{"formula": "ordered AlAs₀.₅Sb₀.₅", "sg": "R3m", "xc": "PBE", "cell volume V (hexagonal axes, 12 atoms) [Å³]": 321.0, "volume per atom [Å³]": 26.75}
{"formula": "Ta₂NbP₃", "sg": "P-6m2", "xc": "PET-OMAD-S (machine-learned potential)", "conventional cell volume (6 atoms) [Å³]": 92.85, "volume per atom [Å³]": 15.48}
{"formula": "Hf₂Nb₂O₉", "sg": "R-3m", "xc": "PBE", "unit cell volume (hexagonal axes, Z = 3) [Å³]": 961.0, "volume per atom [Å³]": 24.64}
{"formula": "FrZnI3", "sg": "P63/mmc", "xc": "PET-MAD-S 1.6+D3(BJ) (machine-learned potential)", "conventional cell volume (Z = 2) [Å³]": 386.7, "volume per atom [Å³]": 38.67}
{"formula": "FeCoNi2", "sg": "P4/mmm", "xc": "PBEsol", "unit cell volume (4 atoms) [Å³]": 42.31}
{"formula": "Sc5YN6", "sg": "P2/m", "xc": "PET-MAD-S 1.6 (machine-learned potential)", "unit cell volume [Å³]": 142.0, "number of atoms in the cell": 12}
{"formula": "InI", "sg": "Cmcm", "xc": "revPBE", "remark": "it relaxed far from the starting structure", "volume of the unit cell (8 atoms) [Å³]": 503.8}
{"formula": "CsTbZnSe₃", "sg": "Cmcm", "xc": "r2SCAN+rVV10", "unit cell volume [Å³]": 712.6, "number of atoms in the cell": 24, "volume per atom [Å³]": 29.69}
{"formula": "TaZrN", "sg": "P4/nmm", "xc": "optPBE-vdW", "cell volume (Z = 2) [Å³]": 90.10}
{"formula": "Be₂Ge₃O₈", "sg": "Pmn2₁", "xc": "r2SCAN", "unit cell volume [Å³]": 445.1, "number of atoms in the cell": 52, "volume per atom [Å³]": 8.560}
{"formula": "AgNi₄Sn", "sg": "F-43m", "xc": "WC", "unit-cell volume [Å³]": 313.2, "number of formula units Z": 4}
{"formula": "stibivanite-2O (VSb₂O₅)", "xc": "r2SCAN+U", "cell volume [Å³]": 481.9, "number of formula units Z": 4}
{"formula": "cesium hexafluorobromate(V)", "sg": "R-3", "xc": "PBEsol", "volume of the unit cell (hexagonal axes, 24 atoms) [Å³]": 433.4}
{"formula": "K4CaU3O12", "sg": "Im-3m", "xc": "r2SCAN", "cell volume V (Z = 2) [Å³]": 636.4}
{"formula": "ZrSiO4", "sg": "F-43m", "xc": "PW91", "conventional cell volume (Z = 4) [Å³]": 568.2}
{"formula": "Hg₂Zn₃CdS₂Se₄", "sg": "P1", "xc": "r2SCAN", "volume of the conventional unit cell [Å³]": 295.4, "number of atoms in the cell": 12, "volume per atom [Å³]": 24.62}
{"formula": "aluminum orthoniobate", "sg": "P2/c", "xc": "r2SCAN", "unit cell volume (12 atoms) [Å³]": 120.3}
{"formula": "Rb₂Te₃", "sg": "Immm", "xc": "LDA", "volume of the conventional unit cell (10 atoms) [Å³]": 364.5, "volume per atom [Å³]": 36.45}
{"formula": "ThPa₃V₅Si₃O₂₈", "sg": "P1", "xc": "r2SCAN", "volume of the unit cell (40 atoms) [Å³]": 752.8}
{"formula": "RbKNaSb", "sg": "P-6m2", "xc": "HSE06", "volume of the conventional unit cell [Å³]": 318.7, "number of atoms in the cell": 8, "volume per atom [Å³]": 39.84}
{"formula": "Ba₂Cd₂Au₄ZnAg", "sg": "C222", "xc": "PET-MAD-S 1.6 (machine-learned potential)", "cell volume [Å³]": 492.7, "number of formula units Z": 2}
{"formula": "Co₇Pd₂", "sg": "P-62m", "xc": "PBEsol", "unit cell volume (Z = 1) [Å³]": 104.7, "volume per atom [Å³]": 11.63}
{"formula": "FeIF3", "sg": "P21/c", "xc": "r2SCAN+U", "unit cell volume [Å³]": 430.8, "number of formula units Z": 4, "volume per atom [Å³]": 21.54}
{"formula": "B2NP", "sg": "P-6m2", "xc": "PBE+D3(BJ)", "unit cell volume [Å³]": 52.54, "number of atoms in the cell": 4}
{"formula": "La₃FeAl₂O₉", "sg": "P4/mmm", "xc": "MACE-MPA-0 (machine-learned potential)", "conventional cell volume (15 atoms) [Å³]": 172.0}
{"formula": "AgTl3P2Se2", "sg": "P-4m2", "xc": "vdW-DF3-opt1", "volume of the conventional unit cell (Z = 1) [Å³]": 226.3}
{"formula": "LaRh₂B₂O", "sg": "I4/mmm", "xc": "PBEsol", "volume of the conventional unit cell [Å³]": 148.9, "number of formula units Z": 2, "volume per atom [Å³]": 12.41}
{"formula": "NbZr3Si2Ge2", "sg": "Pm", "xc": "optB88-vdW", "conventional cell volume (8 atoms) [Å³]": 144.0}
{"formula": "K3HSe2O8", "sg": "C2/m", "xc": "r2SCAN", "unit-cell volume [Å³]": 431.7, "number of atoms in the cell": 28}
{"formula": "Sc₂ZnAl₃", "sg": "R-3m", "xc": "MACE-MPA-0 (machine-learned potential)", "unit-cell volume (hexagonal axes) [Å³]": 321.2, "number of formula units Z": 3}
{"formula": "Cd₂Zn₅S₄Se₃", "sg": "R3m", "xc": "r2SCAN", "conventional cell volume (hexagonal axes, Z = 3) [Å³]": 945.2, "volume per atom [Å³]": 22.50}
{"formula": "ordered Zr₀.₇₅Ti₀.₂₅Te₂", "sg": "R-3m", "xc": "r2SCAN+D3(BJ)", "unit-cell volume (hexagonal axes, 36 atoms) [Å³]": 1116}